| crystal | space group | method | result |
|---|---|---|---|
| zinc-blende GaN | F$\bar{4}$3m, #216 | PBE | volume of the unit cell 94.10 Å³; number of atoms in the cell 8 |
| YbPt$_{2}$ | Fd$\bar{3}$m, #227 | PET-OMat-S (machine-learned potential) | volume of the unit cell (Z = 8) 443.6 Å³ |